Simulation summary

| formula | space group | system | theory | remark | result |
|---|---|---|---|---|---|
| TiV$_2$Sb | Ama2 | - | DFT-HSE06 | - | electronic density of states near the Fermi level (within about 0.2 eV) 0.788 states/eV per atom |
| Zn$_2$SSe | Pmm2 | neutral Li$_\text{i}$, pure-element reservoirs, 24-atom supercell | MACE-MPA-0+D3(BJ) (machine-learned potential) | - | defect formation energy -0.3 eV |
| V$_3$SiS$_6$ | P6$_3$/mcm | - | DFT-r2SCAN | - | volume per atom 16 Å^3/atom |
| LaY$_3$S$_6$ | P2$_1$/m | neutral v$_\text{S}$, Wyckoff 2e, x = 0.8, y = 0.25, z = 0.25, sulfur-rich growth conditions | DFT-r2SCAN | - | unrelaxed defect formation energy 4.41 eV; total moment difference (final − initial) 0.0 μB |
| Co$_2$FeAl (100) | P4/mmm | terminated by a half layer of Co, with FeAl beneath | DFT-r2SCAN | - | E$_{surf}$ 2.7 J/m^2 |
| Na$_3$Tb$_2$TmS$_6$ | C2/m | - | r2SCAN shifted to the HSE06 gap | 4f levels left out | energy at which direct absorption first reaches 1 per micrometre 4.02 eV; computed absorption onset relative to the band gap 0.82 eV; energy at which direct absorption first reaches 10 per micrometre 4.08 eV; direct absorption coefficient at 589 nm 0.00 per μm; ideal solar cell efficiency for a 0.5 μm thick absorber with direct absorption only 0.0 % |
| cubic BAs | F-43m | Si on As's site next to Si on As's site | DFT-HSE06 | - | M$_{tot}$ (q = -1) 1 μB; M$_{tot}$ (q = -2) 0 μB |
| Cd2TeSe | P3m1 | - | r2SCAN+rVV10 | - | avg. on-site spring constant k of Cd 82 N/m; avg. on-site spring constant k of Te 113 N/m; avg. on-site spring constant k of Se 103 N/m |
| HfP$_2$S$_6$ | R3 | - | r2SCAN and r2SCAN+rVV10 | signs depend on the cell's orientation | 22 component of the linear electro-optic tensor r -2.88 pm/V; 41 component of the linear electro-optic tensor r 0.43 pm/V; 33 component of the linear electro-optic tensor r 0.21 pm/V; 11 component of the linear electro-optic tensor r -0.07 pm/V; 51 component of the linear electro-optic tensor r 0.07 pm/V; 13 component of the linear electro-optic tensor r 0.06 pm/V |
| Sc4Pd3Ga16 | P4/mmm | - | DFT-r2SCAN | - | unscreened free-electron (Drude) plasma energy 3.55 eV; smallest eigenvalue of the unscreened plasma frequency tensor 2.63 eV; lowest-energy plasmon 14.56 eV; plasmonic quality factor −ε$_1$/ε$_2$ at 633 nm 0.02; solar-weighted absorptance of an optically thick sample 38 %; luminous transmittance of a 10 nm thick film 15 % |
| SnGe$_3$S$_2$Se$_2$ | R3m | - | PET-OMat-S (machine-learned potential) | - | elastic stiffness c44 26.87 GPa; ν$_{VRH}$ 0.262; polycrystalline longitudinal elastic wave velocity v$_l$ 3.498 km/s; transverse wave speed c$_T$ in a polycrystalline solid 1.988 km/s; Debye temperature from elastic constants 229.2 K |
| NaWF$_6$ | P$\bar{1}$ | - | r2SCAN+U+rVV10 | - | W-projected spin moment magnitude from a calculation with spin-orbit coupling 0.42 μB |